## W₃Hf₃Si₂C₄ (P3m1, no. 156)
SevenNet-l3i5 (machine-learned potential) results
unit-cell volume (12 atoms): 160.4 Å³
volume per atom: 13.37 Å³

## In₂Ca₂SrGe (Cmcm, no. 63)
GGA-PBEsol results
conventional cell volume (24 atoms): 706.7 Å³

## Zn₂MoO₇Se (P2₁, no. 4)
SCAN results
conventional cell volume (22 atoms): 302.9 Å³

## Bi₂K₃ (C2/c, no. 15)
GGA-PBE results
volume of the conventional unit cell: 867.8 Å³
number of formula units Z: 4
volume per atom: 43.39 Å³

## W₃Si₅Ge (C2, no. 5)
optB88-vdW results
volume of the conventional unit cell (18 atoms): 253.6 Å³
volume per atom: 14.09 Å³

## In5Al2N3Sb4 (R3m)
r²SCAN results
conventional cell volume (hexagonal axes, 42 atoms): 1024 Å³

## TiO₂ (C2/m, no. 12)
r²SCAN results
cell volume (Z = 52): 2076 Å³

## AlSbO₃ (R3m, no. 160)
PBE0 results
volume of the unit cell (hexagonal axes, Z = 3): 169.9 Å³

## Al₄CuPt (Cmmm, no. 65)
GGA-PBE results
unit-cell volume: 206.1 Å³
number of atoms in the cell: 12

## AlIn₃P₃Sb (Pmm2, no. 25)
LDA results
unit cell volume: 204.6 Å³
number of atoms in the cell: 8
volume per atom: 25.58 Å³

## Ni₄Nb₃ (I4/mmm, no. 139)
GGA-PBEsol results
volume of the conventional unit cell: 189.4 Å³
number of atoms in the cell: 14
volume per atom: 13.53 Å³

## PdSc₂Si₂ (C2/m, no. 12)
PET-OMAD-S (machine-learned potential) results
conventional cell volume (20 atoms): 337.9 Å³